At the GGA-PBE level, CuZnAlSb2 (Pmmm, No. 47) shows a conventional cell volume (Z = 1) of 108.8 Å³.
According to PET-OMat-S (machine-learned potential), Ba2V3O9 (P21, No. 4) has a cell volume (Z = 2) of 446.0 Å³.
According to r²SCAN, Y2SiGeO7 (Cm, No. 8) has a volume of the conventional unit cell of 298.7 Å³ and a number of formula units Z of 2.
At the HSE level, PbSiGe2 (Pmm2, No. 25) shows a cell volume V of 104.3 Å³, a number of atoms in the cell of 4 and a volume per atom of 26.07 Å³.
At the GGA-PBEsol level, Ga6In2As7Sb (Cm) shows a unit-cell volume of 796.2 Å³ and a number of formula units Z of 2.
At the r2SCAN+U level, V3O2F5 (Immm, No. 71) shows a unit cell volume of 629.6 Å³ and a number of formula units Z of 4.
At the HSE06+D3 level, Si2OSe3 (C2/m) shows a volume of the conventional unit cell (24 atoms) of 623.5 Å³ and a volume per atom of 25.98 Å³.
According to r²SCAN, Cs2AuIn (Cmcm) has a unit cell volume (Z = 4) of 748.8 Å³ and a volume per atom of 46.80 Å³.
According to PET-OMAD-S (machine-learned potential), TaNb2W2Ti (Cmmm, No. 65) has a unit cell volume of 200.1 Å³, a number of atoms in the cell of 12 and a volume per atom of 16.67 Å³.
At the r²SCAN level, Ba2CuZn3 (Fmmm, No. 69) shows a conventional cell volume of 1311 Å³, a number of atoms in the cell of 48 and a volume per atom of 27.32 Å³.
According to GGA-PBEsol, CdHfO3 (Cm, No. 8) has a volume of the unit cell of 245.5 Å³ and a number of atoms in the cell of 20.
At the PET-OMAD-S (machine-learned potential) level, Pb2SSe (Pmm2, No. 25) shows a unit cell volume of 108.5 Å³ and a number of formula units Z of 1.
At the GGA-PBE level, NbZn2 (Fd-3m, No. 227) shows a unit cell volume of 363.7 Å³ and a number of formula units Z of 8.
According to GGA-PBEsol, ordered GaAs0.8Sb0.2 (Cm, No. 8) has a unit cell volume (20 atoms) of 475.1 Å³ and a volume per atom of 23.76 Å³.
At the HSE level, K2HgSe2 (C2/m) shows a unit-cell volume (10 atoms) of 389.5 Å³.
According to GGA-PBE, 4H-ZnS (P63mc) has a cell volume of 161.7 Å³ and a number of formula units Z of 4.
At the r²SCAN level, WB2O6 (P2/c, No. 13) shows a cell volume V of 212.0 Å³, a number of atoms in the cell of 18 and a volume per atom of 11.78 Å³.
At the AM05 level, Ag2Au (I4/mmm) shows a cell volume V (6 atoms) of 100.2 Å³.
According to PET-OMAD-S (machine-learned potential), AgCuSn (I4mm, No. 107) has a cell volume (Z = 2) of 103.9 Å³ and a volume per atom of 17.31 Å³.
At the CHGNet 0.3.0 (machine-learned potential) level, cubic PbTiO3 (Pm-3m, No. 221) shows a unit-cell volume of 62.82 Å³, a number of atoms in the cell of 5 and a volume per atom of 12.56 Å³.
According to r²SCAN, Sr2Au3TaO6 (P6322) has a cell volume V of 407.3 Å³, a number of atoms in the cell of 24 and a volume per atom of 16.97 Å³.
According to r²SCAN, AgSn2Sb (R-3m, No. 166) has a unit cell volume (hexagonal axes, 12 atoms) of 314.8 Å³.
According to PET-OMat-S (machine-learned potential), In2NP (P3m1, No. 156) has a conventional cell volume of 84.12 Å³ and a number of atoms in the cell of 4.
According to HSE, Rb2LiYF6 (Fm-3m, No. 225) has a cell volume V (Z = 4) of 637.6 Å³ and a volume per atom of 15.94 Å³.
According to r²SCAN, alpha-cristobalite GeO2 has a cell volume V of 176.6 Å³, a number of atoms in the cell of 12 and a volume per atom of 14.72 Å³.
According to r2SCAN+rVV10, Cs3Sc3SnS8 (R-3m, No. 166) has a cell volume (hexagonal axes, Z = 3) of 1212 Å³ and a volume per atom of 26.93 Å³.
According to r²SCAN, LaHf2N3 (P63mc, No. 186) has a conventional cell volume of 160.2 Å³ and a number of atoms in the cell of 12.
At the r²SCAN level, NaMoO2(PO4) (P21/c) shows a unit cell volume of 920.2 Å³, a number of atoms in the cell of 72 and a volume per atom of 12.78 Å³.
At the r2SCAN+rVV10 level, PtAgAu4 (Cmcm, No. 63) shows a volume of the unit cell of 407.3 Å³ and a number of atoms in the cell of 24.
According to N12, ordered Zr2Al0.75In0.25 (Imm2, No. 44) has a cell volume V (24 atoms) of 496.8 Å³ and a volume per atom of 20.70 Å³.
At the GGA-PBEsol level, L12 FePd3 (Pm-3m, No. 221) shows a volume of the conventional unit cell of 56.27 Å³ and a number of formula units Z of 1.
According to r²SCAN, TaON (I41md) has a unit cell volume of 157.0 Å³ and a number of atoms in the cell of 12.